First-principles data

Calculations on Fe4Rh5Zn (space group P4/mmm) with PBEsol yield a volume of the unit cell of 130.4 Å³, a number of atoms in the cell of 10 and a volume per atom of 13.04 Å³. With PBEsol, we obtain for ordered In0.25Ga0.5Al0.25Sb (space group P-42m) a unit cell volume of 241.5 Å³ and a number of atoms in the cell of 8. Calculations on TaNbC (space group P3m1) with SevenNet-l3i5 (machine-learned potential) yield a volume of the conventional unit cell of 42.57 Å³ and a number of atoms in the cell of 3. With r2SCAN, we obtain for ZnHgSTe (space group P4/mmm) a unit cell volume of 91.23 Å³ and a number of formula units Z of 1. With PET-OMat-S (machine-learned potential), we obtain for InPGe (space group P63/mmc) (remark: doubtful: it relaxed to a cell whose proportions differ from the given one's by over 8%) a cell volume of 138.3 Å³ and a number of formula units Z of 2. With r2SCAN, we obtain for CsInBr2 (space group C2/c) a volume of the unit cell of 678.9 Å³ and a number of formula units Z of 4. With r2SCAN, we obtain for Pb3CdNb2O9 (space group Cm) a conventional cell volume (Z = 2) of 440.4 Å³. With HSEsol, we obtain for TiSn3O5 (space group Pmc21) a volume of the unit cell of 268.9 Å³ and a number of atoms in the cell of 18. Calculations on chalcopyrite GaAlP2 with PBEsol yield a unit cell volume of 324.8 Å³ and a number of formula units Z of 4. With r2SCAN+D3(BJ), we obtain for Hf2TiSSe5 (space group P1) a volume of the unit cell (Z = 1) of 212.4 Å³. Calculations on BiF3 (space group I-4) with r2SCAN yield a conventional cell volume of 437.8 Å³ and a number of atoms in the cell of 32. With PBEsol, we obtain for BaCl4 (space group P-1) a unit cell volume of 277.0 Å³ and a number of atoms in the cell of 10. With PBEsol, we obtain for rhombohedral caesium germanium chloride a cell volume (hexagonal axes, Z = 3) of 442.0 Å³. Calculations on KCoCl3 (space group Pnma) with r2SCAN+U+rVV10 yield a cell volume of 451.2 Å³ and a number of formula units Z of 4. Calculations on RuRhIr2Pt2 (space group P2/m) with r2SCAN yield a volume of the unit cell of 172.4 Å³ and a number of atoms in the cell of 12. With PBEsol, we obtain for CdTe (cadmium telluride) (space group Cmc21) a conventional cell volume (Z = 4) of 273.9 Å³ and a volume per atom of 34.24 Å³. Calculations on InAl2BSb4 (space group Amm2) with r2SCAN yield a unit cell volume of 446.3 Å³, a number of atoms in the cell of 16 and a volume per atom of 27.90 Å³. With WC, we obtain for MgZr3As (space group Pm-3m) a volume of the unit cell (Z = 1) of 125.6 Å³. With r2SCAN, we obtain for NbV5Ge2C (space group Amm2) a cell volume of 234.2 Å³, a number of formula units Z of 2 and a volume per atom of 13.01 Å³. Calculations on Na2Ti3O7 (sodium trititanate) (space group P21/m) with r2SCANh yield a unit cell volume (Z = 2) of 287.3 Å³. Calculations on MgSnZn2O4 (space group Pmm2) with PBEsol yield a conventional cell volume of 106.3 Å³ and a number of formula units Z of 1. With HSE06, we obtain for Ta3V3In2 (space group I4mm) a conventional cell volume of 272.1 Å³ and a number of atoms in the cell of 16. Calculations on Tb6Ni2Sn (space group Immm) with r2SCAN yield a unit cell volume of 920.5 Å³ and a number of formula units Z of 4. With r2SCAN+rVV10, we obtain for CsZrIBr6 (space group P-1) a unit cell volume (9 atoms) of 318.0 Å³. With r2SCAN, we obtain for Pt3Cu (space group P63/mmc) a volume of the conventional unit cell of 115.8 Å³, a number of atoms in the cell of 8 and a volume per atom of 14.48 Å³. With SevenNet-l3i5 (machine-learned potential), we obtain for M-yttrium tantalate (space group C2/c) a unit cell volume (24 atoms) of 303.3 Å³. Calculations on Nb3Mo2WC2N4 (space group Cm) with r2SCAN yield a cell volume V (Z = 2) of 254.3 Å³. With PET-MAD-S 1.6 (machine-learned potential), we obtain for SrRh2Sn2 (space group Fmmm) a unit-cell volume (Z = 4) of 456.4 Å³. With MACE-MPA-0 (machine-learned potential), we obtain for MnFeAl2 (space group Fm-3m) a unit-cell volume of 197.4 Å³ and a number of atoms in the cell of 16. Calculations on MoAl12 (space group Im-3) with r2SCAN+rVV10 yield a cell volume V of 426.1 Å³, a number of formula units Z of 2 and a volume per atom of 16.39 Å³. With LDA, we obtain for La2CoMnO6 (lanthanum cobalt manganite) (space group Fm-3m) a cell volume V of 424.2 Å³ and a number of atoms in the cell of 40. Calculations on Al2InGa3As6 (space group Cm) with GFN1-xTB (tight binding) yield a unit-cell volume (24 atoms) of 558.6 Å³ and a volume per atom of 23.28 Å³.